First-principles data

We ran DFT-r2SCAN on HfZrGe2 in R-3m and found that its absorption of a small sphere in water (400 to 700 nm) is 13 μm²/μm³ and its absorption of a small sphere in water (700 to 1350 nm) is 5.1 μm²/μm³.
We ran DFT-r2SCAN on Ca₃Cu₂Al₇ in R3̄m, rhombohedral and found that its absorption of a small sphere in water (400 to 700 nm) is 15 μm²/μm³ and its absorption of a small sphere in water (700 to 1350 nm) is 4.9 μm²/μm³.
We ran DFT-r2SCAN on La₂Pd₃PtAs₄ in P4̄m2, tetragonal and found that its absorption of a small sphere in water (400 to 700 nm) is 18 μm²/μm³ and its absorption of a small sphere in water (700 to 1350 nm) is 8.0 μm²/μm³.
We ran DFT-r2SCAN on Ca4CuGa in I422 and found that its absorption of a small sphere in water (400 to 700 nm) is 58 μm²/μm³ and its absorption of a small sphere in water (700 to 1350 nm) is 5.8 μm²/μm³.
We ran DFT-r2SCAN on Ru₂HfSn in P4/mmm, tetragonal and found that its absorption of a small sphere in water (400 to 700 nm) is 7.8 μm²/μm³ and its absorption of a small sphere in water (700 to 1350 nm) is 4.5 μm²/μm³.
We ran r2SCAN+rVV10 on Li3Ba2MgBi4 in P-4m2 and found that its absorption of a small sphere in water (400 to 700 nm) is 8.4 μm²/μm³ and its absorption of a small sphere in water (700 to 1350 nm) is 14 μm²/μm³.
We ran DFT-r2SCAN on ScMn₂Sn₂ in I4/mmm, tetragonal and found that its absorption of a small sphere in water (400 to 700 nm) is 17 μm²/μm³ and its absorption of a small sphere in water (700 to 1350 nm) is 6.0 μm²/μm³.
We ran r2SCAN+rVV10 on AgTe₂Se₃ in Immm, orthorhombic and found that its absorption of a small sphere in water (400 to 700 nm) is 9.9 μm²/μm³ and its absorption of a small sphere in water (700 to 1350 nm) is 3.5 μm²/μm³.